DFT results

## Ta3In in Pm-3n, no. 223, neutral Ta vacancy, 32-site supercell, μ_Ta at the Ta-rich limit
r²SCAN results
defect formation energy: 1.92 eV